Computed values

Within Meep, on r²SCAN with the gap of HSE06, GdPdBi in F-43m is found to have a wire grid polarizer contrast ratio at 365 nm of 31.0 dB and a transmittance of the wire-grid polariser at a wavelength of 365 nm of 65 %.
Within Meep, on r²SCAN+rVV10, NbTi5C3 in No. 12 is found to have a wire grid polarizer contrast ratio at 365 nm of 29.6 dB and a transmittance of the wire-grid polariser at a wavelength of 365 nm of 65 %.
Pb5Mg2BaK2 in No. 71 was studied in Meep, on r²SCAN, where its wire grid polarizer contrast ratio at 365 nm equals 22.9 dB and its transmittance of the wire-grid polariser at a wavelength of 365 nm equals 67 %.
Within Meep, on r²SCAN, Sc6As5Te in P63/mmc is found to have a wire grid polarizer contrast ratio at 365 nm of 27.7 dB and a transmittance of the wire-grid polariser at a wavelength of 365 nm of 65 %.
Fe4Sc3Ge4 in No. 71 was studied in Meep, on r²SCAN, where its wire grid polarizer contrast ratio at 365 nm equals 28.3 dB and its transmittance of the wire-grid polariser at a wavelength of 365 nm equals 65 %.
Within an index that was given by hand, Mn4Zr3Si4 in No. 71 (gap: HSE06, wavelength: 365, period: 100, width: 30, height: 150) (remark: with an index that was given by hand) is found to have a wire grid polarizer contrast ratio at 365 nm of 29.9 dB, a transmittance of the wire-grid polariser at a wavelength of 365 nm of 67 %, a refractive index n of the film at 365 nm of 2.26 and an imaginary refractive index k of the film at 365 nm of 3.02.